When B2 YRh is calculated with PBE, the unit-cell volume is 40.67 Å³ and the number of formula units Z is 1.
We ran HSE06 on CaPd4O8 in R-3m and found that its unit-cell volume (hexagonal axes) is 550.8 Å³ and its number of formula units Z is 3.
We ran r2SCAN on AgZn3 in P-6m2 and found that its unit-cell volume (4 atoms) is 59.96 Å³.
We ran r2SCAN on Sr3Ca3Sn10 in C2 and found that its unit-cell volume is 966.4 Å³ and its number of atoms in the cell is 32.
We ran LDA on TlAgTe2 in I-4m2 and found that its unit-cell volume is 214.7 Å³ and its number of atoms in the cell is 8.
When K4CuNp3O12 in I4/mmm is calculated with r²SCAN+U, the unit-cell volume is 591.2 Å³ and the number of formula units Z is 2.
We ran SevenNet-0 (machine-learned potential) on Sr2Sc2O5 in P4/mmm and found that its unit-cell volume is 133.4 Å³, its number of formula units Z is 1 and its volume per atom is 14.82 Å³.
When Sr3Pd7Ga2 in R-3m is calculated with r2SCAN, the unit-cell volume (hexagonal axes, 36 atoms) is 702.0 Å³.
When mercuric tungstate in I41/a is calculated with MACE-MPA-0 (machine-learned potential), the unit-cell volume is 331.1 Å³, the number of formula units Z is 4 and the volume per atom is 13.80 Å³.
When Ti2Ta2Ni2B in I-4m2 is calculated with PBE, the unit-cell volume (Z = 8) is 789.6 Å³.
When Tm2Au in Pnma is calculated with r2SCAN, the unit-cell volume is 296.6 Å³ and the number of formula units Z is 4.
When Ga2SeTe2 in R-3m is calculated with optPBE-vdW, the unit-cell volume (hexagonal axes, Z = 3) is 395.3 Å³.